| formula | space group | case | theory | remark | result |
|---|---|---|---|---|---|
| TiN(100)/single-layer WSSe (S side down) junction | - | - | r²SCAN+rVV10 | - | unrelaxed work of separation W_sep 0.658 J/m²; monolayer–substrate separation 2.97 Å; contact work function 2.86 eV; E_vac(with sheet) − E_vac(without sheet) 0.645 eV |
| Cd2TeS | R3m | - | r²SCAN+rVV10 | - | second-order elastic constant C11 74.3 GPa; second-order elastic constant C12 38.7 GPa; second-order elastic constant C13 35.7 GPa; second-order elastic constant C33 81.5 GPa; second-order elastic constant C44 11.7 GPa; second-order elastic constant C14 -6.2 GPa |
| Ag2MgP2S6 | C2/c | - | r²SCAN+rVV10 | - | volume per atom 20.8 Å^3/atom |
| Sr2ZrSiO6 | Fm-3m | - | hybrid DFT (HSE06) | - | theoretical VBM–CBM gap 5.43 eV |
| Sr₂Ir₄ZnSn₃ | P4̄m2, No. 115 | - | DFT (r2SCAN) | - | colour parameter L* 79; CIELAB red-green coordinate a* 0.00; b* (CIELAB color) 3; C*ab 3 |
| single-layer MoSe₂ channel with an amorphous HfₓSi₁₋ₓO₂ (x = 0.7) dielectric | - | - | DFT (r2SCAN) | a learned potential made the glass; this method failed its lab check | insulator density 6.655 g/cc; electronic contribution to the insulator's dielectric constant 3.374 |
| ZrNi2Ga on 3C-SiC(110) | - | - | DFT (r2SCAN) | - | areal energy density of the interface 1.72 J/m² |
| Ni₂PtIn | I4/mmm, No. 139 | - | DFT (r2SCAN) | - | 5p-projected electron count per In site in the occupied bands 2.4; occupied In 5p band centre relative to EF -4.07 eV |
| LiLa₄Mn₃O₁₂ | P1̄, No. 2 | - | r²SCAN+U | - | total magnetic moment per atom 0.50 μ_B/atom |
| ordered Hg₀.₅Cd₀.₅Te₀.₅Se₀.₅ | R3m, No. 160 | selenium vacancy defect, under the most favorable growth conditions for the defect | r²SCAN+rVV10 with HSE06 band edges | further charges may be stable | E_form (EF at midgap) 1.14 eV |
| AgAsF6 | R-3 | - | r²SCAN shifted to the HSE06 gap | - | photon energy at which the direct absorption coefficient reaches 1 μm⁻¹ 4.92 eV; theoretical excess of the optical onset over the energy gap 0.43 eV; photon energy at which the direct absorption coefficient reaches 10 μm⁻¹ 6.14 eV; α at 589 nm (direct transitions only) 0.00 per μm; limiting efficiency of a 0.5-micrometre-thick solar cell based on the direct absorption spectrum 0.0 % |
| Zr₃AgZn₂ | P4/mmm, No. 123 | vanadium-for-zirconium substitution (13-fold site), 1 of 12 replaced | hybrid DFT (HSE06) | - | electronic density of states near the Fermi level (within about 0.4 eV) 0.498 states/eV per atom; spin polarization around the Fermi energy -2.72 %; largest single-site spin moment (m_max) 2.780 μ_B |